- tetragonal CaCo2Ge2 (space group I4/mmm): HSE06 (remark: doubtful: it includes the strain energy of another functional's geometry) ΔH_f -0.25 eV/atom
- In6WO12 (space group R-3), holes: r²SCAN with spin–orbit coupling (remark: The holes are so heavy that they may hop rather than move in bands, which the calculation assumes) peak thermoelectric power factor per relaxation time at 300 K 9.7 ×10¹⁰ W/(m K² s), peak thermoelectric power factor per relaxation time at 600 K 13 ×10¹⁰ W/(m K² s), peak thermoelectric power factor per relaxation time at 900 K 15 ×10¹⁰ W/(m K² s)
- monoclinic AgAmBr6 (space group C2/m): r²SCAN+rVV10 nearest-neighbour Ag–Br distance 2.62 Å, nearest-neighbour Am–Br distance 2.71 Å
- orthorhombic Y6BiP4 (space group Cmcm): r²SCAN+rVV10 net spin moment 0.00 μ_B/atom
- orthorhombic ScNbPd2Sn2 (space group Pmn21): r²SCAN shifted to the HSE06 gap refractive index n (λ → ∞) 4.51, high-frequency dielectric constant ε_∞ 20.4, refractive index at 589 nm 5.06, Δn(λ → ∞) 0.034, optical birefringence at 589 nm 1.032, direct absorption onset at α = 1 μm⁻¹ 1.18 eV
- triclinic C18H20CuN6O10 (space group P-1): r²SCAN+rVV10 electron occupation of the 2p subshell per nitrogen atom 3.1, N 2p-band center vs. VBM (occupied states) -4.86 eV, electron occupation of the 1s subshell per hydrogen atom 0.6, H 1s-band center vs. VBM (occupied states) -5.90 eV
- amorphous 55.2Al2O3–22.4ZrO2–17.6SiO2–4.8Ta2O5 (mol%): r²SCAN+rVV10 (remark: a learned potential made the glass) density 3.894 g cm⁻³, elastic modulus (E) 140.766 GPa, mean coordination of the cations 4.862, mean bond length ⟨d⟩ 1.865 Å, energy of formation -3.229 eV/atom
- tetragonal AgAl2S4 (space group P-42m), (001) biaxial strain, ε = +1%: HSE06 volume per atom 22.4 A^3/atom
- monoclinic Sc2ZnSi2 (space group C2/m): r²SCAN ε_2 at 0.5 eV excluding the intraband (Drude) term 75, ε_2 at 0.75 eV excluding the intraband (Drude) term 44, ε_2 at 1 eV excluding the intraband (Drude) term 31, ε_2 at 1.25 eV excluding the intraband (Drude) term 20, ε_2 at 1.5 eV excluding the intraband (Drude) term 18, ε_2 at 2 eV excluding the intraband (Drude) term 18
- orthorhombic NiAgCuAl (space group Pmmm): mBEEF DOS within ~0.2 eV of E_F 0.397 states/eV per atom, average v_F 6.211 10⁵ m/s
- orthorhombic Hf2ZrPdCu2Al3 (space group Amm2): r²SCAN (ρλ)_max (worst transport axis) 42.5 ×10⁻¹⁶ Ω m²
- orthorhombic ordered Ga0.25Al0.75N (space group Pmn21), T/K = 300: r²SCAN lattice thermal conductivity (k_L) 120 W/(m K), isotopically pure lattice thermal conductivity 120 W/(m K), lattice contribution to the thermal conductivity with 100 nm grains 30 W/(m K), thermal diffusivity due to phonons 49 mm²/s, isochoric volumetric heat capacity 2.43 MJ/(m³ K), heat-capacity-weighted anharmonic linewidth (% of frequency) 0.26
- (10-14)-oriented rhombohedral CdAlBiTe surface (space group R3m): r²SCAN γ_surf 0.48 J m-2
- I3BrCl4 (space group Pm): r²SCAN+D3(BJ) bulk elastic modulus 9 GPa
- orthorhombic RbBaPS4 (space group Pnma): r²SCAN+rVV10 and r²SCAN strongest IR peak position 555 cm⁻¹, intensity of the strongest IR band 486 km/mol, IR intensity summed over all modes 1743 km/mol, maximum polar-mode LO frequency ω_LO 589 cm⁻¹
- monoclinic Cs3NpCl8 (space group Cc): r²SCAN+U average QTAIM charge of Cs 0.88 e, average QTAIM charge of Np 2.43 e, average QTAIM charge of Cl -0.64 e
- tetragonal YIr2In7 (space group I4/mmm): r²SCAN unscreened plasma frequency 4.95 eV, rms band velocity at the Fermi level 6.71 ×10⁵ m/s, figure of merit ρ_0λ 14.3 ×10⁻¹⁶ Ω m², lowest free-carrier plasma energy 4.46 eV, highest plasma frequency ω_p in any direction 5.17 eV, electrical resistivity times electron mean free path (ρ·λ) for transport along the best axis 13.3 ×10⁻¹⁶ Ω m²
- monoclinic PdTiTe2 (space group P21/c): HSE06 calculated E_g^dir 0.28 eV, calculated E_g (with SOC) 0.21 eV, calculated minimum direct band gap with spin-orbit coupling 0.21 eV
- orthorhombic BaCu2Ge3O9·H2O (space group Cmcm): r²SCAN and HSE06 high-frequency dielectric constant ε_∞ 3.34, vibrational part of the static dielectric constant 6.87, index of refraction (n) 1.83, optical anisotropy Δn 0.063, below-bandgap Fresnel reflectance 0.086, high-frequency polarizability α_∞ 22.0 Å³ per formula unit
- (110)-oriented tetragonal TiAu2Al surface (space group P4/mmm), t_film = 4.3 Å: PBEsol (remark: doubtful) DOS within ~0.2 eV of E_F 0.693 states/eV per atom, degree of spin polarisation around E_F -0.23 %
- (11-20)-oriented trigonal Si5C3 surface (space group P3m1), t_film = 7.9 Å: HSE06 work function Φ 4.94 eV
- Sn3S4 (space group C2/m): r²SCAN+rVV10 bulk elastic modulus 40 GPa
- monoclinic Ca2InRuO6 (space group P21/c): r²SCAN stiffness matrix element C11 243 GPa, stiffness matrix element C12 130 GPa, stiffness matrix element C13 103 GPa, stiffness matrix element C22 281 GPa, stiffness matrix element C23 107 GPa, stiffness matrix element C33 270 GPa
- AuAg2Zn (space group I-4m2): PBEsol lowest ω_opt(Γ) (< 0 if imaginary) 82.98 cm⁻¹, basal-plane ρ_e-ph at 300 K 5.282 μΩ-cm, phonon-limited electrical resistivity ρ_c at 300 K 4.846 μΩ-cm, λ_ep 0.319, electron mean free path at 300 K 17.22 nm
- tetragonal BaZnP2 (space group I4/mmm): r²SCAN electric field gradient (EFG) V_zz at barium nuclei -6.40 ×10²¹ V/m², quadrupole asymmetry parameter for barium 0.00, magnitude of e²qQ/h at the Ba site 36.5 MHz, Ba NQR frequency ν_NQR (highest line) 18.3 MHz, electric field gradient (EFG) V_zz at zinc nuclei -0.85 ×10²¹ V/m², quadrupole asymmetry parameter for zinc 0.00
- (100)-oriented tetragonal LaSbS surface (space group P4/nmm), LaSbS-terminated, with LaSbS beneath: r²SCAN+rVV10 average surface stress (f_xx + f_yy)/2 (positive in tension) -0.1 N/m
- Ca4Au3Ge (space group Pmm2): r²SCAN (remark: metallic, and in good metals electrons carry most of the heat) K/μ 2.41, longitudinal sound velocity 3.43 km/s, shear wave velocity 1.77 km/s, mean sound velocity v_m 1.99 km/s, Debye temperature 202 K, minimum phonon thermal conductivity 0.45 W/(m K)
- tetragonal MgCo3Ga2 (space group P4/mmm): r²SCAN ε_2 at 0.5 eV excluding the intraband (Drude) term 29, ε_2 at 0.75 eV excluding the intraband (Drude) term 30, ε_2 at 1 eV excluding the intraband (Drude) term 26, ε_2 at 1.25 eV excluding the intraband (Drude) term 26, ε_2 at 1.5 eV excluding the intraband (Drude) term 25, ε_2 at 2 eV excluding the intraband (Drude) term 19
- AuAs (space group P42/mmc): r²SCAN stiffness matrix element C11 133 GPa, stiffness matrix element C12 31.4 GPa, stiffness matrix element C13 77.8 GPa, stiffness matrix element C33 160 GPa, stiffness matrix element C44 6.3 GPa, stiffness matrix element C66 5.7 GPa
- monoclinic K3AgZr2Se6 (space group C2/m): r²SCAN+rVV10 electron density-of-states effective mass 2.3 m_e, conduction-band effective DOS at 300 K 8.5e+19 cm^-3, energy separation to the next conduction band 0.07 eV, m_h 0.94 m_e, m*_DOS,h 2.2 m_e, effective density of states in the valence band at 300 K 8.3e+19 cm^-3
- monoclinic Ba6P2NF3 (space group C2/m): r²SCAN+rVV10 G-modulus 14.1 GPa, elastic modulus (E) 35.7 GPa, lateral contraction ratio ν 0.26, density 4.77 g cm⁻³, bulk modulus −V(∂P/∂V) 18.1 GPa, elastic anisotropy (universal index) 2.3
- orthorhombic GST-415 (space group Immm): r²SCAN+rVV10 average QTAIM charge of Ge 0.38 e, average QTAIM charge of Sb 0.38 e, average QTAIM charge of Te -0.38 e